Calculated properties

At the DFT (r2SCAN) level, the (010) surface of Ca2AuN (space group Cmcm) shows an E$_{surf}$ of 0.64 J/m².

At the r²SCAN+rVV10 level, the (210) surface of cubic SrTiO3 (space group Pm-3m) shows an E$_{surf}$ of 1.51 J/m².

According to DFT (r2SCAN), the (100) surface of GaZr4P2Te4 (space group Pmma) has an E$_{surf}$ of 0.11 J/m².

According to DFT (LDA), the (11-20) face of intermetallic SrAu$_{2}$AgZn$_{2}$ (space group P-3m1) (8.9 Å film) (remark: doubtful: it includes the strain energy of another functional's geometry) has an E$_{surf}$ of 1.36 J/m².